DFT results

monoclinic F4NiSn in C2 by r2SCAN+U+rVV10 -> effective hole mass in the layer plane 1.1 m_0, hole density-of-states effective mass 2.7 m_0, valence-band effective DOS at 300 K 1.1e+20 cm⁻³, energy separation to the next valence band of the same spin 1.03 eV, absolute energy difference between the majority- and minority-spin VBMs 0.02 eV
orthorhombic IPuS in Pmmn by r2SCAN+rVV10 -> effective hole mass in the layer plane 0.50 m_0, hole density-of-states effective mass 0.49 m_0, valence-band effective DOS at 300 K 8.7e+18 cm⁻³, energy separation to the next valence band of the same spin 0.46 eV, absolute energy difference between the majority- and minority-spin VBMs 1.72 eV
orthorhombic ordered TiBr0.5Cl1.5 in Pmn2_1 by r2SCAN+U+rVV10 -> effective hole mass in the layer plane 6.6 m_0, hole density-of-states effective mass 11 m_0, valence-band effective DOS at 300 K 8.6e+20 cm⁻³, energy separation to the next valence band of the same spin 0.00 eV, absolute energy difference between the majority- and minority-spin VBMs 0.06 eV